Computed values

Within optB86b-vdW, Ag2PtCl6 (space group R-3, #148) is found to have a unit cell volume (hexagonal axes) of 606.7 Å³ and a number of formula units Z of 3. Within r²SCAN, V4GaSnC2 (space group P-6m2, #187) is found to have a unit-cell volume (8 atoms) of 100.3 Å³.